First-principles data

| formula | space group | method | remark | total spin moment per formula unit [μB] |
|---|---|---|---|---|
| calcium ruthenium oxide (CaRuO3) | Imma, orthorhombic | PBEsol | another spin order may be lower | 1.39 |
| K2Co2O3F2 | Cm, monoclinic | PBE+U | - | 0.00 |
| gold vanadium fluoride (AuVF4) | Pmmn, orthorhombic | r2SCAN | - | 0.00 |
| AsTeSe4 | C2/m, monoclinic | vdW-DF-cx | - | 0.00 |
| CaAg2SiSe4 | I222 | r2SCAN | - | 0.00 |
| TiSi2O6 | C2, monoclinic | HSE06 | - | 0.00 |
| Ni-Pd-Zn compound NiPd2Zn | I4/mmm, tetragonal | r2SCAN | - | 1.07 |
| V-Cr-Pt compound V3CrPt4 | I4/mmm, tetragonal | LDA | another spin order may be lower | 0.58 |
| AgVOF4 | P21/c, monoclinic | r2SCAN | - | 0.00 |
| Ni-Fe compound Ni3Fe | P63/mmc, hexagonal | LDA | - | 4.49 |
| V-Mn-Ga compound VMnGa5 | Cmmm, orthorhombic | PBE | - | 2.63 |
| Al3H4C2(PO4)3 | P-1, triclinic | HSE06 | - | 0.00 |
| SrCaFeSnO6 | F-43m, cubic | LAK | - | 4.0 |
| Zr-Fe-Ni-Pd compound ZrFeNiPd3 | R3m, rhombohedral | r2SCAN | another spin order may be lower | 3.65 |
| Fe2PdS4 | Cmm2 | r2SCAN+rVV10 | - | 2.00 |
| Pb2YSbO6 | R3, rhombohedral | r2SCAN | - | 0.00 |
| FeCoGa2 | P4/mmm | LDA | - | 0.36 |
| Co2BiO6 | P-31m | HISS | - | 1.00 |
| PrTiGe | P4/nmm | r2SCAN | 4f moments left out; the magnetic order is undecided | 0.00 |
| potassium nickel telluride (K2Ni3Te4) | Fmmm, orthorhombic | r2SCAN+rVV10 | - | 0.00 |
| strontium cobalt nitride (Sr4CoN3) | P2/m, monoclinic | r2SCAN | the magnetic order is undecided | 0.00 |
| Ca4SiS2 | Cmmm | r2SCAN | the magnetic order is undecided | 0.59 |
| Co2Pd4As3 | Amm2 | r2SCAN | - | 0.00 |
| Ti-Au compound TiAu | P4/mmm, tetragonal | r2SCAN | - | 0.00 |
| InTaOBr4 | C2, monoclinic | r2SCAN+rVV10 | - | 0.00 |